First-principles data

r2SCAN+rVV10 gives CaLaIr2 (Fm-3m) a unit cell volume (16 atoms) of 337.1 Å³ and a volume per atom of 21.07 Å³. r2SCAN+rVV10 predicts that Al2Si2O5(OH)4 (Cc) has a cell volume (68 atoms) of 645.3 Å³ and a volume per atom of 9.490 Å³. r2SCAN+rVV10 predicts that InS (Fm-3m) has a cell volume V of 176.3 Å³ and a number of atoms in the cell of 8. r²SCAN predicts that Co2Pt2Ni3 (Cm) has a unit cell volume of 170.1 Å³ and a number of formula units Z of 2.